Q: What does r2SCAN give for Ti2Pd9Sn [P4/mmm]?
A: The average volume per atom is 15.2 Å³ per atom.

Q: What does r2SCAN give for Cu3AuZn6 [P21/m]?
A: The minimum Cu–Zn interatomic distance is 2.56 angstrom, the Zn–Zn nearest-neighbor distance is 2.56 angstrom and the minimum Au–Zn interatomic distance is 2.65 angstrom.

Task: estimate the r2SCAN result for Mg₁₄MnSn [Amm2].
Answer: DOS at E_F with SOC 0.37 per eV per atom

Q: What does r2SCAN give for Zn₂NCl [Pna2₁] (remark: has imaginary modes)?
A: The ε_∞ is 4.34, the ionic contribution to the dielectric constant is 13.8, the real part of the refractive index is 2.08, the birefringence is 0.047, the below-bandgap Fresnel reflectance is 0.124 and the electronic part of the polarisability (α_el) is 8.48 Å³ per formula unit.

Q: What does PBEsol give for NbCo₂Ti [Fm3̄m]?
A: The elastic-constant Debye temperature T_D is 318.5 K.

Task: estimate the r2SCAN result for α-CsSO2F [Pnma].
Answer: Fröhlich polaron constant α of conduction electrons 14.8, Fröhlich α (holes) 17.9 and effective longitudinal optical phonon frequency 24 meV

Task: estimate the r2SCAN result for YScGe₂O₇ [C2] (remark: without LO-TO splitting).
Answer: highest phonon wavenumber at q = 0 (without LO–TO splitting) 914 cm^-1

Task: estimate the r2SCAN+DMFT at 600 K with a fixed double counting result for Cs₂NbVS₅ [Cm] (double counting: fixed, bands: r2scan, kelvin: 600).
Answer: magnetic-ion character at the poorer band edge in DMFT, set to 0 if gapless or if a wide band determines the gap 0.00 %

Task: estimate the HSE06 + spin-orbit coupling result for luzonite Ga3AlAs4 [P-43m].
Answer: carrier concentration n = p in the undoped material at 900 K 1.6e+15 cm⁻³

Task: estimate the r2SCAN result for V₅CAs₃ [P6₃/mcm].
Answer: largest atom-resolved magnetic moment 0.93 Bohr magnetons, μ_0M 0.00 T, magnitude of the spin polarization at the Fermi level 0.00 % and ferromagnetic stabilization energy relative to the lowest competing magnetic order -16 meV per magnetic atom

Task: estimate the r2SCAN result for Zn₂Ga₂Al₃ [P1̄].
Answer: magnitude of C_Q(Ga) 6.00 MHz and maximum gallium nuclear quadrupole resonance (NQR) frequency 3.42 MHz

Q: What does HSE06 give for a Sb dopant on a Se site in Sn₂P₂Se₆ [P2₁/c] (on the 4e position, fractional coordinates 0.29, 0.7, 0.96)?
A: The trap level E_t − E_v (+3/−1) is 0.62 eV and the trap depth E_c − E_t (+3/−1) is 1.09 eV.

Q: What does PBEsol give for AlPbO₃ [P3̄1m] (under uniaxial strain of +1% in the [112̄0] direction)?
A: The calculated VBM–CBM gap is 0.16 eV.

Q: What does r2SCAN give for Mg6GeO8 [Fm-3m] (at 600 K)?
A: The median mean free path Λ of thermal energy carriers is 19 nm, the v_median of heat-carrying phonons is 5.1 km/s and the median lifetime of heat-carrying phonons is 3.3 ps.

Task: estimate the r2SCAN with HSE06 band edges result for a Cd dopant on an Ag site in KAg₅S₃ [P6̄2c] (Wyckoff site 6h, x = 0.36, y = 0.36, z = 0.25).
Answer: trap level E_t − E_v (+1/0) 1.18 eV and donor ionization energy (+1/0) 0.03 eV

Q: What does r2SCAN+U give for SrMnTeO6 [P312]?
A: The electron DOS mass m_de is 6.8 m_e, the effective density of states at the conduction band edge at room temperature is 4.4e+20 cm⁻³, the spacing of the two lowest conduction bands in the spin channel of the CBM is 0.03 eV, the m_h* is 19 m_e, the m_h* (DOS) is 10 m_e and the VB effective density of states at room temperature is 8.4e+20 cm⁻³.

Q: What does HSE06 give for WV5N3 [P3m1]?
A: The ΔE_f is -0.77 eV/atom.

Task: estimate the r2SCAN with HSE06 band edges result for S on F's site in TmMoO4F [C2/m] (remark: further charges may be stable).
Answer: zero-phonon transition energy for hole capture by the q = -1 defect 3.37 eV, relaxation energy for hole capture in charge state -1 1.20 eV, average vibrational quantum for hole capture by a center of charge -1 43 meV, lower bound on the Huang–Rhys factor S for hole capture in charge state -1 28.2, classical barrier height E_b for nonradiative h⁺ capture at q = -1 0.98 eV and peak photon energy emitted if hole capture by the -1 charge state is radiative 2.17 eV

Q: What does r2SCAN give for La₄Pd₁₂Ag [Im3̄m]?
A: The EFG V_zz (La) is -0.99 ×10²¹ V/m², the η of the EFG at La is 0.00, the magnitude of C_Q(La) is 4.91 MHz, the maximum lanthanum nuclear quadrupole resonance (NQR) frequency is 1.05 MHz and the EFG V_zz (Ag) is 0.00 ×10²¹ V/m².

Task: estimate the r2SCAN result for Sr₂LaPd₉ [P6₃/mmc].
Answer: plasma frequency ω_p 2.61 eV, Fermi velocity v_F (rms) 3.02 ×10⁵ m/s, ρ_0λ product 23.4 ×10⁻¹⁶ Ω m², lowest plasma frequency ω_p 2.50 eV, highest plasma frequency ω_p in any direction 2.67 eV and ρλ product along the best axis 23.1 ×10⁻¹⁶ Ω m²

Q: What does r2SCAN+rVV10 give for NaTlO [Pmmn]?
A: The in-plane electron mass is 0.48 m_e, the electron DOS mass m_de is 1.3 m_e, the effective density of states at the conduction band edge at room temperature is 3.7e+19 cm⁻³, the energy difference between the first and second conduction bands is 0.00 eV, the m_h* is 0.76 m_e and the intralayer hole effective mass is 1.2 m_e.

Q: What does r2SCAN+rVV10 give for Rb3PaPu3S8 [R-3m]?
A: The magnetic moment on the protactinium atom is 0.82 Bohr magnetons and the magnetic moment on the plutonium atom is 4.76 Bohr magnetons.

Q: What does r2SCAN give for ScAl₃ [R3̄m]?
A: The plasma frequency is 4.2 eV, the r.m.s. band velocity at the Fermi level is 0.64 ×10⁶ m/s, the spin-summed density of states at the Fermi energy is 0.27 per eV per atom, the electron–phonon coupling constant λ is 0.22, the λ_tr is 0.22 and the phonon energy ħω where cumulative λ_tr(ω) reaches λ_tr/2 is 29 meV.

Task: estimate the r2SCAN result for BaZnSi [P63/mmc].
Answer: average vibrational frequency of the barium atoms 79 cm^-1, average vibrational frequency of the zinc atoms 132 cm^-1 and average vibrational frequency of the silicon atoms 222 cm^-1